{"formula": "AgCuF3", "sg": "P-1", "xc": "r2SCAN meta-GGA", "vibrational free energy at 50 K [meV per atom]": 38, "vibrational free energy at 100 K [meV per atom]": 34, "vibrational free energy at 200 K [meV per atom]": 16, "vibrational free energy at 298 K [meV per atom]": -12, "vibrational free energy at 600 K [meV per atom]": -140, "vibrational free energy at 1000 K [meV per atom]": -369}
{"formula": "amorphous Ni48Co29B12Fe11", "xc": "r2SCAN meta-GGA", "remark": "a learned potential made the glass", "volumetric mass density [g/cm^3]": 8.47}
{"formula": "TlNO3-III", "sg": "Pnma", "xc": "r²SCAN shifted to the HSE06 gap", "direct optical absorption onset E_onset at 1 μm⁻¹ [eV]": 4.66, "calculated offset of the absorption onset above the band gap [eV]": 0.11, "direct optical absorption onset E_onset at 10 μm⁻¹ [eV]": 4.85, "direct optical absorption coefficient α at λ = 589 nm [per μm]": 0.00, "ideal solar cell efficiency for a 0.5 μm thick absorber with direct absorption only [%]": 0.0}
{"formula": "BeZn6Te7", "sg": "R3", "xc": "WC", "remark": "doubtful: it includes the strain energy of another functional's geometry", "ΔHf [eV/atom]": -0.38}